Calculated properties

LiAlSi3C4 (#31) | r2SCAN meta-GGA | cell volume: 181.1 Å³ | number of formula units Z: 2
Pt2Ni3GeSi3 (#38) | r2SCAN meta-GGA | cell volume (Z = 2): 234.7 Å³
Sm2Ga3Ge (#25) | r²SCAN+rVV10 | conventional cell volume (Z = 1): 126.7 Å³ | volume per atom: 21.12 Å³
Na3MnSb2Se6 (C2/m) | r2SCAN meta-GGA | unit cell volume (Z = 2): 584.4 Å³
PtCu5Al (#160) | DFT (PBEsol) | volume of the unit cell (hexagonal axes): 263.0 Å³ | number of formula units Z: 3 | volume per atom: 12.53 Å³
HfZrNi4B4 (#65) | r2SCAN meta-GGA | unit cell volume: 203.8 Å³ | number of atoms in the cell: 20
GeS2 (Pna21) | PET-MAD-S 1.6 (machine-learned potential) | cell volume (Z = 4): 288.0 Å³
Sr2MnO3Cl (#129) | r2SCAN meta-GGA | cell volume V: 219.8 Å³ | number of atoms in the cell: 14
Lu5YCu4 (#83) | r2SCAN meta-GGA | unit-cell volume: 217.8 Å³ | number of formula units Z: 1 | volume per atom: 21.78 Å³
hcp Re (#194) | DFT (PBEsol) | unit cell volume (2 atoms): 29.10 Å³
B2 MgSc | r2SCAN meta-GGA | unit-cell volume: 46.57 Å³ | number of atoms in the cell: 2
Mo6W5Ru (Immm) | r2SCAN meta-GGA | unit-cell volume (Z = 2): 375.8 Å³ | volume per atom: 15.66 Å³
Cs2MgC2O6 (#166) | HSE06 hybrid DFT | unit cell volume (hexagonal axes): 556.7 Å³ | number of formula units Z: 3
NiAlSi (I4/mmm) | r2SCAN meta-GGA | unit cell volume (Z = 12): 496.1 Å³ | volume per atom: 13.78 Å³
YNi3Ga2 (P6/mmm) | DFT (PBE) | unit cell volume (18 atoms): 270.7 Å³ | volume per atom: 15.04 Å³
C8H10N2O6 (#1) | PET-MAD-S 1.6+D3(BJ) (machine-learned potential) | conventional cell volume (26 atoms): 234.5 Å³
PrFeO3 (Pnma) | r²SCAN+U | unit cell volume (Z = 4): 241.8 Å³
ordered Ta0.5Nb0.5S4 (#89) | DFT (PBEsol) | unit cell volume: 182.3 Å³ | number of atoms in the cell: 10 | volume per atom: 18.23 Å³
Na2RuO3 (#12) | r²SCAN+rVV10 | unit-cell volume: 263.0 Å³ | number of formula units Z: 4
NaF (#160) | HSE06 hybrid DFT | cell volume V (hexagonal axes): 525.4 Å³ | number of formula units Z: 21
ErBiO3 (#161) | HSE06 hybrid DFT | unit-cell volume (hexagonal axes, Z = 6): 478.8 Å³
GeSi5 (Imm2) | GFN1-xTB (tight binding) | unit cell volume: 268.5 Å³ | number of atoms in the cell: 12
KNaTl2O2 (#8) | DFT (PBEsol) | volume of the conventional unit cell: 258.0 Å³ | number of formula units Z: 2
Ge2SbInS5 (#156) | r²SCAN+rVV10+SOC | unit cell volume: 398.0 Å³ | number of atoms in the cell: 18